formula; symmetry; functional; cell volume V [Å³]; number of atoms in the cell
Co2NiGe3; #12; PET-OMat-S (machine-learned potential); 155.1; 12